We ran DFT (r2SCAN) on Hf6Zr2N (111) in Fm-3m, #225 (10.3 Å thin film) and found that its average distance from each atom to its closest neighbor is 2.398 Å, its film thickness (nucleus to nucleus) is 7.639 Å and its minimum interatomic distance is 2.192 Å.

We ran DFT (r2SCAN) on Ni2Ag2In5Bi (11-20) in P3m1, #156 (9.0 Å thin film) and found that its average distance from each atom to its closest neighbor is 2.615 Å, its film thickness (nucleus to nucleus) is 7.597 Å and its minimum interatomic distance is 2.504 Å.

When NiRhAl2 in Imm2, #44 (keeping the NiAgAl2 lattice) is calculated with DFT (r2SCAN), the average distance from each atom to its closest neighbor is 2.610 Å and the mean bond length between the Rh site and its 12 nearest neighbours is 2.728 Å.

We ran r2SCAN+D3(BJ) on VSnSe3Te in Pm, #6 (keeping the VPtSe3Te lattice) and found that its average distance from each atom to its closest neighbor is 2.557 Å and its mean bond length between the Sn site and its 6 nearest neighbours is 2.717 Å.

We ran DFT-PBEsol on CsKSbF6 in P3m1 (on the lattice of CsKBiF6) and found that its average distance from each atom to its closest neighbor is 2.265 Å and its mean bond length between the Sb site and its 6 nearest neighbours is 2.050 Å.

When α-Ga2O3 in R-3c (+4.5% shear strain between [11-20] and [1-100]) is calculated with DFT (r2SCAN), the average distance from each atom to its closest neighbor is 1.918 Å, the smallest first-neighbour distance of gallium is 1.909 Å and the maximum distance from Ga to its first-shell neighbors is 2.113 Å.

When Pb2FeBiO6 in Fm-3m, #225 is calculated with DFT (r2SCAN) (remark: doubtful), the average distance from each atom to its closest neighbor is 2.175 Å.

When Ti2Cu3 in I4/mmm, #139 (ε_biax = +1% in the (001) plane, all other strains zero) is calculated with DFT-PBEsol, the average distance from each atom to its closest neighbor is 2.592 Å, the smallest first-neighbour distance of copper is 2.537 Å and the maximum distance from Cu to its first-shell neighbors is 3.122 Å.

When K2MnI5 (100) in I4mm, #107 (4.2 Å thin film) is calculated with hybrid DFT (HSE06), the average distance from each atom to its closest neighbor is 2.945 Å, the film thickness (nucleus to nucleus) is 3.759 Å and the minimum interatomic distance is 2.724 Å.

We ran DFT (r2SCAN) on the (110) surface of beta-PtO2 in Pnnm (9.5 Å film) and found that its average distance from each atom to its closest neighbor is 1.996 Å, its film thickness (nucleus to nucleus) is 8.891 Å and its minimum interatomic distance is 1.986 Å.

When Cs2HfBr6 in Fm-3m (on the lattice of Cs2HfI6) is calculated with hybrid DFT (HSE06), the average distance from each atom to its closest neighbor is 2.975 Å and the avg. 1NN shell distance (Br site) is 2.617 Å.

When the (10-10) surface of LaIrSb in P-62m (19.4 Å film) is calculated with DFT-PBEsol, the average distance from each atom to its closest neighbor is 2.838 Å, the film thickness (nucleus to nucleus) is 18.06 Å and the minimum interatomic distance is 2.637 Å.